Computed values

Task: estimate the r2SCAN+rVV10 result for the manganese aluminum fluoride MnAlF5 [Immm].
Answer: unit-cell volume 168.5 Å³, number of atoms in the cell 14 and volume per atom 12.04 Å³

Task: estimate the GGA-PBEsol result for Ho3Zr2Al4 intermetallic [P6_3/mcm].
Answer: cell volume V (Z = 2) 391.7 Å³ and volume per atom 21.76 Å³

Task: estimate the r²SCAN result for the thulium rhodium germanide Tm2Rh3Ge5 [C2/c].
Answer: unit-cell volume 696.4 Å³ and number of formula units Z 4

Task: estimate the PET-OMat-S (machine-learned potential) result for ZrTaSiGe [Pmm2].
Answer: volume of the unit cell 140.8 Å³ and number of formula units Z 2

Q: What does r²SCAN give for ZrMoAl intermetallic [Amm2]?
A: The volume of the conventional unit cell (Z = 8) is 428.9 Å³.

Q: What does r2SCAN+U give for the cobalt fluoride Co3F8 [P-1]?
A: The unit-cell volume (11 atoms) is 136.0 Å³.

Task: estimate the PBE+D3(BJ) result for SnSSe [P-3m1].
Answer: unit-cell volume 138.1 Å³ and number of atoms in the cell 6

Q: What does r²SCAN give for ScMgGa2 intermetallic [Cmcm]?
A: The unit cell volume (Z = 4) is 310.9 Å³.

Task: estimate the r2SCAN+U result for MgFeO(PO4) [Cc].
Answer: cell volume (32 atoms) 353.0 Å³

Task: estimate the HSE06 result for the calcium nickel nitride Ca2NiN2 [I4/mmm].
Answer: cell volume V 154.4 Å³ and number of atoms in the cell 10

Task: estimate the r²SCAN result for Ba3Pt2Ga9 intermetallic [Immm].
Answer: unit cell volume (Z = 2) 639.5 Å³

Q: What does HSE06 give for the lithium strontium arsenide LiSrAs [Pnma]?
A: The cell volume is 277.9 Å³ and the number of atoms in the cell is 12.

Task: estimate the AM05 result for thallium tetrachlorozincate (Tl2ZnCl4) [P2_1].
Answer: cell volume (14 atoms) 400.2 Å³

Task: estimate the r²SCAN result for Rb6(PF6)F6 [R-3].
Answer: cell volume (hexagonal axes, 57 atoms) 1348 Å³

Task: estimate the r²SCAN result for the rhodium silicide Rh3Si [I4/mcm].
Answer: unit cell volume 213.4 Å³ and number of formula units Z 4

Task: estimate the GFN1-xTB (tight binding) result for Mo6PbS8 [R-3].
Answer: cell volume V (hexagonal axes) 892.7 Å³ and number of atoms in the cell 45

Q: What does LDA give for Zn6SeSTe4 [P3]?
A: The unit cell volume is 295.5 Å³, the number of formula units Z is 1 and the volume per atom is 24.62 Å³.

Q: What does r²SCAN give for Zr3Ir2PdGaAl2 [Amm2]?
A: The unit-cell volume is 312.2 Å³ and the number of atoms in the cell is 18.

Q: What does GGA-PBEsol give for Re4Fe2PdNi3 [P4mm]?
A: The unit-cell volume (Z = 1) is 125.8 Å³.

Q: What does LAK give for NiCu2AuSn2 [I4mm]?
A: The volume of the conventional unit cell is 207.8 Å³ and the number of atoms in the cell is 12.

Task: estimate the GGA-PBEsol result for Sc2Al5Rh [I4/mmm].
Answer: conventional cell volume (Z = 2) 260.8 Å³

Task: estimate the r²SCAN result for ScNbV4In2 intermetallic [P4/mmm].
Answer: unit-cell volume 142.9 Å³ and number of formula units Z 1

Task: estimate the r²SCAN result for the zirconium tin sulfide ZrSnS2 [P6_3/mmc].
Answer: volume of the unit cell (Z = 2) 189.3 Å³

Task: estimate the GGA-PBEsol result for MoRu5 intermetallic [P-62m].
Answer: unit cell volume (Z = 1) 81.80 Å³